Calculated properties

Ag2Al2TeS3 in C2 / r2SCAN meta-GGA / electron mass (at 30° from the normal to the bc plane): 0.22 m_e / electron mass (at 30° from c): 0.25 m_e / electron mass (along b): 0.26 m_e
Zn4(P2S6)3 in C2/m / r2SCAN with spin–orbit coupling / undoped Seebeck coefficient with scattering by density of states (900 K): 466 μV/K